Simulation summary

## CdAl3Sb3Te (R3m)
r2SCAN+rVV10 results
volume of the conventional unit cell (hexagonal axes): 731.3 Å³
number of atoms in the cell: 24

## tetragonal rubidium triborate (#82)
r2SCAN meta-GGA results
volume of the conventional unit cell: 222.5 Å³
number of atoms in the cell: 18